Task: estimate the r2SCAN with HSE06 band edges result for terbium on the cadmium site in Mg2CdZnO4 (space group I-42m) (remark: further charges may be stable; 4f levels left out).
Answer: (0/+1) charge transition level above the VBM 2.92 eV and (0/+1) charge transition level below the CBM 0.07 eV

Q: What does r2SCAN with HSE06 band edges give for an oxygen interstitial in barium yttrium oxide (space group Pnma) (remark: further charges may be stable)?
A: The (−1/0) charge transition level above the VBM is 2.62 eV, the (−1/0) charge transition level below the CBM is 2.22 eV, the (−2/−1) charge transition level above the VBM is 2.72 eV and the (−2/−1) charge transition level below the CBM is 2.12 eV.

Task: estimate the HSE06 result for lithium on the magnesium site in pyrope garnet Mg3Al2Si3O12 (remark: further charges may be stable).
Answer: (−1/0) charge transition level above the VBM 0.85 eV and (−1/0) charge transition level below the CBM 6.21 eV

Q: What does HSE06 give for titanium on the niobium site in lithium hexachloroniobate (space group R-3) (remark: The perfect crystal gains by a distortion that a defect or a carrier set off in another calculation, so it is probably unstable at 0 K, and these numbers are for the undistorted form)?
A: The (−1/+1) charge transition level above the VBM is 1.09 eV and the (−1/+1) charge transition level below the CBM is 2.04 eV.

Q: What does r2SCAN with HSE06 band edges give for Br on S's site in Ag3PS4 (space group Pmn21) (site 4b at 0.22 0.66 0.57)?
A: The (−1/+1) charge transition level above the VBM is 1.12 eV and the (−1/+1) charge transition level below the CBM is 1.12 eV.

Q: What does r2SCAN with HSE06 band edges give for nitrogen on the sulfur site in La3BeAlS7 (space group P63) (6c position, (x, y, z) = (0.08, 0.22, 0.55))?
A: The (−1/+1) charge transition level above the VBM is 0.95 eV and the (−1/+1) charge transition level below the CBM is 2.06 eV.

Task: estimate the HSE06 result for antimony on the germanium site in monoclinic copper germanium sulfide (remark: further charges may be stable).
Answer: (−1/0) charge transition level above the VBM 0.58 eV and (−1/0) charge transition level below the CBM 0.61 eV

Task: estimate the r2SCAN with HSE06 band edges result for gold on the germanium site in zinc-blende GeSi (remark: further charges may be stable).
Answer: (−1/0) charge transition level above the VBM 0.51 eV, (−1/0) charge transition level below the CBM 0.58 eV, (−2/−1) charge transition level above the VBM 1.03 eV and (−2/−1) charge transition level below the CBM 0.07 eV

Q: What does r2SCAN with HSE06 band edges give for lithium on the zinc site in Mg2ZnO3 (space group Cmc21) (remark: further charges may be stable)?
A: The (−1/0) charge transition level above the VBM is 1.51 eV and the (−1/0) charge transition level below the CBM is 2.79 eV.

Q: What does r2SCAN with HSE06 band edges give for nitrogen on the oxygen site in Bi25GaO39 (space group P1) (1a position with (x, y, z) = (0.32, 0.53, 0.42))?
A: The (0/+1) charge transition level above the VBM is 0.50 eV, the (0/+1) charge transition level below the CBM is 2.92 eV, the (−1/0) charge transition level above the VBM is 0.97 eV and the (−1/0) charge transition level below the CBM is 2.46 eV.

Q: What does DD-RSH-CAM give for hydrogen at an interstitial site in Cd3ZnSe4 (space group P-43m)?
A: The (−1/+1) charge transition level above the VBM is 2.04 eV and the (−1/+1) charge transition level below the CBM is 0.18 eV.

Q: What does r2SCAN with HSE06 band edges give for carbon on the antimony site in half-Heusler ZrRhSb (remark: further charges may be stable)?
A: The (−1/0) charge transition level above the VBM is 0.28 eV and the (−1/0) charge transition level below the CBM is 1.26 eV.

Q: What does r2SCAN with HSE06 band edges give for tellurium on the bromine site in Cu3P4S3Br3 (space group Pnma) (8d site (0.2, 0.05, 0.84))?
A: The (0/+1) charge transition level above the VBM is 0.39 eV, the (0/+1) charge transition level below the CBM is 2.32 eV, the (−1/0) charge transition level above the VBM is 1.41 eV and the (−1/0) charge transition level below the CBM is 1.30 eV.

Task: estimate the r2SCAN with HSE06 band edges result for a hafnium interstitial in Hf3O3N2 (space group Cmcm) (remark: further charges may be stable).
Answer: (0/+1) charge transition level above the VBM 3.35 eV and (0/+1) charge transition level below the CBM 1.23 eV

Q: What does DD-RSH-CAM give for silicon on the aluminum site in chalcopyrite copper aluminum disulfide?
A: The (−1/+1) charge transition level above the VBM is 3.03 eV and the (−1/+1) charge transition level below the CBM is 0.91 eV.

Task: estimate the HSE06 result for F on O's site in orthorhombic SrSnO3 (space group Pnma) (site 4c at 0.49 0.25 0.57) (remark: further charges may be stable).
Answer: (0/+1) charge transition level above the VBM 3.51 eV and (0/+1) charge transition level below the CBM 0.02 eV